Calculated properties

r2SCAN with HSE06 band edges gives InP(001) covered by NiAs (remark: this method failed a lab check: a barrier's change between two contacts on one III–V crystal; this method failed a lab check: a barrier's change between two nitrides or other such compounds on Si or Ge) an electron barrier height of 0.323 eV and a hole barrier height of 1.01 eV.
r2SCAN with HSE06 band edges gives Au on ZnS(110) (remark: this method failed a lab check: a barrier's change between two contacts on one III–V crystal; this method failed a lab check: a barrier's change between two nitrides or other such compounds on Si or Ge) an electron barrier height of 1.60 eV and a hole barrier height of 1.76 eV. Experiment gives Au on ZnS a Schottky barrier for electrons of 2 eV (vacuum-cleaved, photoresponse).
r2SCAN+rVV10 with HSE06 band edges gives Re(0001) on Pb-ended PbTiO3(100) (tetragonal perovskite structure) an electron barrier height of 0.816 eV.
r2SCAN+rVV10 with HSE06 band edges predicts that monolayer SnO/NiSi2(110) (remark: this method failed a lab check: a barrier's change between two contacts, against spectra) has an electron barrier height of 1.533 eV and a hole barrier height of 2.455 eV.